First-principles data

Calculations on trigonal SrBa$_2$F$_6$ (space group P$\bar{3}$m1) with MACE-MPA-0 (machine-learned potential) yield a volume of the conventional unit cell of 176.3 Å³ and a number of atoms in the cell of 9.
With r²SCAN+U, we obtain for orthorhombic Tm$_2$CuO$_4$ (space group Cmce) a volume of the conventional unit cell (28 atoms) of 336.0 Å³.
Calculations on ZnTiPt6 (space group P4/mmm) with DFT-PBEsol yield a volume of the conventional unit cell (8 atoms) of 117.3 Å³.
Calculations on rhombohedral Mg$_4$Pt$_2$PdAg (space group R$\bar{3}$m) with PET-OMat-S (machine-learned potential) yield a volume of the conventional unit cell (hexagonal axes, Z = 3) of 397.1 Å³ and a volume per atom of 16.54 Å³.
Calculations on CaZn2In (space group Pmma) with DFT-r2SCAN yield a volume of the conventional unit cell (8 atoms) of 166.9 Å³.
With r²SCAN+D3(BJ), we obtain for orthorhombic Al$_2$PSb (space group Pmc2$_1$) a volume of the conventional unit cell of 194.4 Å³, a number of formula units Z of 2 and a volume per atom of 24.30 Å³.
Calculations on hexagonal KSnSb (space group P6$_3$mc) with r²SCAN+rVV10 yield a volume of the conventional unit cell (Z = 2) of 215.7 Å³.
With TM, we obtain for Y2PtAu (space group P4/mmm) a volume of the conventional unit cell of 86.92 Å³, a number of formula units Z of 1 and a volume per atom of 21.73 Å³.
Calculations on hexagonal Cu$_6$InGa (space group P$\bar{6}$m2) with PET-MAD-S 1.6 (machine-learned potential) yield a volume of the conventional unit cell of 103.9 Å³ and a number of formula units Z of 1.
With r²SCAN+rVV10, we obtain for Sr2CaWO6 (space group C2/m) a volume of the conventional unit cell of 274.7 Å³ and a number of formula units Z of 2.
With PET-OMat-S (machine-learned potential), we obtain for Sn2Si2Ge3C (space group Fmm2) a volume of the conventional unit cell of 696.2 Å³, a number of atoms in the cell of 32 and a volume per atom of 21.76 Å³.
With DFT-r2SCAN, we obtain for orthorhombic WTeO$_6$ (space group Cmmm) a volume of the conventional unit cell (48 atoms) of 701.4 Å³ and a volume per atom of 14.61 Å³.
With WC, we obtain for rhombohedral RbNCO (space group R3m) a volume of the conventional unit cell (hexagonal axes, Z = 3) of 274.4 Å³ and a volume per atom of 22.86 Å³.
With DFT-HSE06, we obtain for rhombohedral Li$_2$SrZr$_2$N$_4$ (space group R$\bar{3}$m) a volume of the conventional unit cell (hexagonal axes) of 322.6 Å³ and a number of atoms in the cell of 27.
Calculations on tetragonal Sm$_8$HfPd$_7$Sb$_{16}$ (space group I$\bar{4}$m2) with DFT-r2SCAN yield a volume of the conventional unit cell of 1567 Å³ and a number of atoms in the cell of 64.
Calculations on trigonal LaAlN$_2$ (space group P3$_1$) with DFT-HSE06 yield a volume of the conventional unit cell (Z = 9) of 518.4 Å³.